r2SCAN predicts that Ba2GaGe (barium gallium germanide) [Amm2] has a log moment slope with log volume of -0.11 and a hydrostatic bulk modulus of 27.8 GPa. r2SCAN+rVV10 with HSE06 band edges predicts that interstitial Hg in HgBeTe2 (mercury beryllium telluride) [I-42d] (remark: further charges may be stable) has a zero phonon line (hole capture at charge 0) of 0.96 eV, a relaxation energy (hole capture at charge 0) of 0.20 eV, a mean phonon energy (hole capture at charge 0) of 26 meV, a lower bound on the Huang Rhys factor (hole capture at charge 0) of 7.8, a classical barrier to nonradiative capture (hole capture at charge 0) of 0.72 eV and an emission peak if radiative (hole capture at charge 0) of 0.76 eV.